Simulation summary

We ran a study of an altermagnet's splitting in HSE06 (with r2SCAN's k-mesh correction) on NaMoOF2 (space group Imma) and found that its mean altermagnetic splitting in HSE06 is 0.017 eV.
We ran a study of an altermagnet's splitting in HSE06 (with r2SCAN+rVV10's k-mesh correction) on orthorhombic Mn2GeS4 (space group Pnma) (remark: from a coarse k-mesh) and found that its mean altermagnetic splitting in HSE06 is 0.023 eV.
We ran a study of an altermagnet's splitting in HSE06 (with r2SCAN+rVV10's k-mesh correction) on alpha-MnTe (space group P63/mmc) and found that its mean altermagnetic splitting in HSE06 is 0.261 eV.
We ran a test of r2SCAN+rVV10's magnetic order (no splitting calculated) on monoclinic tungsten tetrachloride (space group P21/c) and found that its mean altermagnetic splitting in HSE06 is 0.000 eV.
We ran a study of an altermagnet's splitting in HSE06 (with r2SCAN's k-mesh correction) on KMoF4 (space group Fdd2) and found that its mean altermagnetic splitting in HSE06 is 0.009 eV.
We ran a test of r2SCAN+U+rVV10's magnetic order (no splitting calculated) on hexagonal cesium manganese bromide (space group P63/mmc) and found that its mean altermagnetic splitting in HSE06 is 0.000 eV.
We ran a study of an altermagnet's splitting in HSE06 (with r2SCAN's k-mesh correction) on monoclinic CaFeGeO5 (space group C2/c) (remark: from a coarse k-mesh) and found that its mean altermagnetic splitting in HSE06 is 0.069 eV.